compound & space group & system & method & remark & result \\
\hline
SbAsSe$_3$ & P2$_1$/m & - & r2SCAN+rVV10 & - & pressure coefficient of the band gap dE_g/dP -68.6 meV/GPa; calculated volume deformation potential of the band gap a$_V$ 1.61 eV; modulus of hydrostatic compression 23.5 GPa \\
MgAl$_4$As$_4$Se & R3m & - & evGW0@r2SCAN & - & calculated minimum direct band gap 2.894 eV \\
LiPrO$_2$ & P2$_1$/c & Fe replacing Li, in the growth that favours it most & r2SCAN with HSE06 band edges & further charges may be stable & E$_{form}$ at the VBM (q = +3) -4.46 eV; E$_{form}$ at the VBM (q = +2) -3.90 eV; E$_{form}$ at the VBM (q = +1) -1.73 eV; E$_{form}$ at the VBM (q = 0) 1.57 eV; E$_{form}$ at the VBM (q = -1) 5.83 eV; E$_{form}$ at the VBM (q = -2) 10.89 eV \\
Fe$_2$Pt$_3$Al & Cmmm & - & rVV10+SOC & - & net spin moment 1.03 μB/atom \\